First-principles data

| formula | symmetry | functional | conventional cell volume (Z = 2) [Å³] |
|---|---|---|---|
| tetragonal Al2ZnSc2 | P4/mbm | DFT-PBEsol | 186.6 |